DFT results

## ScBrI2 (No. 12), at 6 GPa
r2SCAN+D3(BJ) results
softest optical mode frequency at q = 0 (negative if unstable): 49.39 cm-1

## Zr2YN3 (No. 164)
DFT-r2SCAN results
reflectance at 450 nm: 11 %
reflectance at 550 nm: 80 %
reflectance at 633 nm: 87 %
reflectance at 650 nm: 88 %